Computed values

crystal; symmetry; functional; magnetic moment [μB per formula unit]
N3 Na1; P6/mmm; r²SCAN; 0.00
B1 C7 N1 Si7; R3m; r²SCAN; 0.00